Simulation summary

* face-centered cubic molybdenum: r²SCAN crystal density 10.02 g/cc, average nearest-neighbor distance 2.823 Å, lattice parameter along the a axis 3.992 Å, d_min(Mo–any atom) 2.823 Å [experiment: Mo (Im-3m): density = 10.22 g/cm³ (at STP)]
* CuMg2Zn3 (P4332): r²SCAN crystal density 5.55 g/cc, decomposition energy (negative if stable) -14 meV atom⁻¹, E_coh 2.15 eV per atom, D(EF) 0.21 per eV per atom